We ran Boltzmann equation in PBEsol on Ba₂La₂Nd₂Mg₃HfTa₂O₁₈ [No. 14] (temperature: 600) and found that its mean frequency-normalised phonon broadening at 600 K from Boltzmann transport with the PBEsol functional is 8.30 %.